DFT results

r2SCAN run on (01-15)-oriented Ti3B4C surface (space group R-3m) finished: work function Φ = 4.01 eV
r2SCAN run on intermetallic Tm2Pt (space group Pnma) finished: unscreened plasma energy of the conduction electrons = 2.59 eV, lowest unscreened intraband plasma energy over electric-field directions = 1.80 eV, first (lowest) plasmon energy = 13.74 eV, solar absorptivity of the opaque material = 48 %, VLT (10 nm film) = 27 %, width of the hyperbolic region = 0.00 eV
HSE06 run on La6Mn2InGaS14 (space group P3), spins alternating (0001) planes finished: calculated direct gap E_g,dir = 3.170 eV, maximum local spin moment = 4.483 μB, E − E_FM (FM-initialized reference) = -63.08 meV per Mn atom
r2SCAN run on barium lanthanum indium selenide (BaLaInSe4) (space group P2_1/m) finished: non-SOC r2SCAN band gap = 1.60 eV
HSE06 run on Ru2GeSb (space group Pmc21) finished: calculated fundamental gap including spin–orbit effects = 0.00 eV
r2SCAN+rVV10 run on C12H8CuMo3N4O11 (space group P-1) finished: EFG tensor eigenvalue V_zz for Cu = -14.3 ×10²¹ V/m², η_Q(Cu) = 0.36, absolute value of the nuclear quadrupole coupling constant of copper = 75.9 MHz, highest-frequency Cu NQR line = 38.8 MHz
PET-OMAD-S (machine-learned potential) run on Pb4SSeTe2 (space group C2) finished: ΔH_f = -0.43 eV per atom
r2SCAN shifted to the HSE06 gap + SOC run on ordered FrI0.5Br0.5 (space group R-3m) finished: real part of the refractive index at 589 nm with the electric field perpendicular to c = 1.73, refractive index along the c axis at 589 nm = 1.74
r2SCAN+rVV10 run on NiSiSe3 (space group C2/m) finished: rigidity modulus = 14.1 GPa, tensile modulus = 36.0 GPa, ν = 0.27, volumetric mass density = 4.73 g/cm^3, bulk modulus = 19.9 GPa, universal anisotropy factor A_U = 6.5
LDA run on stannite-type CuMn2InSe4 finished: harmonic mean of the directional hole effective masses = 0.749 m0, maximum local spin moment = 4.547 μB
r2SCAN run on Zr5C3As2 (space group R-3m) finished: dimensionless electron–phonon coupling (EPC) strength λ = 0.52, relative contribution of the three lowest phonon branches to λ = 10 %, superconducting transition temperature = 2.5 K, anisotropic superconducting transition temperature = 2.8 K, McMillan T_c = 2.9 K, Allen–Dynes T_c = 2.9 K
r2SCAN run on intermetallic Zr6RhGa (space group R-3) finished: maximum ρλ over the transport axes = 14.9 ×10⁻¹⁶ Ω m²
SG4 run on potassium lithium iridium hydride (KLi2IrH6) (space group P-3m1) finished: electron effective mass m* = 0.56 m0
r2SCAN+rVV10 with HSE06 band edges run on Pm-3m KMgF3(100) on top of P4mm BaTiO3(100) finished: valence band offset ΔE_v (positive if lower in the substrate) = -3.98 eV, conduction band offset ΔE_c (positive if lower in the substrate) = 2.54 eV
r2SCAN run on Mg2Sn2As3P (space group C2) finished: lattice thermal conductivity along the most conductive direction at room temperature (BTE, r2SCAN) = 14.17 W/m-K
r2SCAN run on intermetallic Ti3VPt12 (space group P4/mmm) finished: plasma energy ħω_p = 2.65 eV, v_F,rms = 3.31 ×10⁵ m/s, ρλ = 27.1 ×10⁻¹⁶ Ω m², ħω_p,min = 2.29 eV, ħω_p (max) = 2.81 eV, figure of merit ρλ along the optimal transport axis = 24.5 ×10⁻¹⁶ Ω m²